Computed values

formula	space group	case	method	remark	result
AgZn3GaS5	P1	Ga vacancy, site 1a at 0.01 0.19 0.6	r²SCAN with HSE06 band edges	further charges may be stable	number of unpaired electrons in the +2 charge state 1; number of unpaired electrons in the +1 charge state 0.00; number of unpaired electrons in the -1 charge state 0.00; number of unpaired electrons in the -2 charge state 1; number of unpaired electrons in the -3 charge state 0.00
stannite CCdTS	I-42m, tetragonal	vacancy on the Sn sublattice (VSn)	r²SCAN with HSE06 band edges	-	number of unpaired electrons in the +2 charge state 0.00; number of unpaired electrons in the +1 charge state 1; number of unpaired electrons in the 0 charge state 0.00; number of unpaired electrons in the -1 charge state 1; number of unpaired electrons in the -2 charge state 2
AlCa₃N₃	P2₁/c, monoclinic	C-on-N substitution (CN), site 4e at 0.26 0.62 0.53	r²SCAN with HSE06 band edges	-	number of unpaired electrons in the +1 charge state 2; number of unpaired electrons in the 0 charge state 1; number of unpaired electrons in the -1 charge state 0.00
ILaO₉V₂	Pbcm, orthorhombic	Ni-on-vanadium substitution (Ni_V), site 4c at 0.47 0.25 0	r²SCAN with HSE06 band edges	-	number of unpaired electrons in the +3 charge state 2; number of unpaired electrons in the 0 charge state 1; number of unpaired electrons in the -2 charge state 3; number of unpaired electrons in the -3 charge state 2
CdMg₂Te₃	Cc, monoclinic	vacancy on the Cd sublattice (VCd)	r²SCAN+rVV10 with HSE06 band edges	-	number of unpaired electrons in the +2 charge state 0.00; number of unpaired electrons in the -1 charge state 1; number of unpaired electrons in the -2 charge state 0.00
AlCu₂GaO₄	P-3m1, trigonal	H at an interstitial site (Hᵢ)	r²SCAN with HSE06 band edges	-	number of unpaired electrons in the +1 charge state 0.00; number of unpaired electrons in the 0 charge state 1; number of unpaired electrons in the -1 charge state 0.00
Ga₂MgN₄Si	I-42m, tetragonal	O-on-N substitution (ON)	r²SCAN with HSE06 band edges	further charges may be stable	number of unpaired electrons in the +1 charge state 0.00; number of unpaired electrons in the 0 charge state 1
O₈Sr₆Ti	Fm-3m, cubic	O interstitial (Oᵢ)	r²SCAN with HSE06 band edges	-	number of unpaired electrons in the +1 charge state 1; number of unpaired electrons in the 0 charge state 0.00; number of unpaired electrons in the -1 charge state 1; number of unpaired electrons in the -2 charge state 0.00
calcite-type scandium borate	R-3c, rhombohedral	O interstitial (Oᵢ)	r²SCAN with HSE06 band edges	-	number of unpaired electrons in the +1 charge state 1; number of unpaired electrons in the 0 charge state 0.00; number of unpaired electrons in the -2 charge state 0.00
K2ZrSi3O9	P63/m	Si on Zr's site	r²SCAN with HSE06 band edges	-	number of unpaired electrons in the +1 charge state 1; number of unpaired electrons in the 0 charge state 0.00
luzonite-type AlAs₄Ga₃	-	vacancy on the Ga sublattice (VGa)	r²SCAN with HSE06 band edges	further charges may be stable	number of unpaired electrons in the +3 charge state 0.00; number of unpaired electrons in the +1 charge state 0.00; number of unpaired electrons in the -1 charge state 2; number of unpaired electrons in the -2 charge state 1; number of unpaired electrons in the -3 charge state 0.00
Ba₂GeSe₂Te₂	P2₁/m, monoclinic	vacancy on the Te sublattice (VTe), site 2e at 0.61 0.25 0.91	r²SCAN+rVV10 with HSE06 band edges	further charges may be stable	number of unpaired electrons in the +1 charge state 1; number of unpaired electrons in the 0 charge state 0.00
Ni₃S₈Ta₂	Pbam, orthorhombic	Ni interstitial (Niᵢ)	r²SCAN with HSE06 band edges	further charges may be stable	number of unpaired electrons in the +1 charge state 1
AlAsO4	P3121	N on O's site, site 6c at 0.12 0.71 0.79	r²SCAN with HSE06 band edges	-	number of unpaired electrons in the +1 charge state 2; number of unpaired electrons in the 0 charge state 1; number of unpaired electrons in the -1 charge state 0.00
NaO₄RhZr	Imma, orthorhombic	Nb-on-Zr substitution (NbZr)	r²SCAN with HSE06 band edges	-	number of unpaired electrons in the +1 charge state 0.00; number of unpaired electrons in the 0 charge state 1; number of unpaired electrons in the -1 charge state 0.00
O₈P₂W	C2/m, monoclinic	F-on-O substitution (FO), site 4i at 0.01 0 0.76	r²SCAN+rVV10 with HSE06 band edges	further charges may be stable; Its formation energy is below zero at every Fermi level, so either the crystal takes up this defect in bulk, or a competing phase that would limit it isn't listed	number of unpaired electrons in the +1 charge state 0.00; number of unpaired electrons in the 0 charge state 1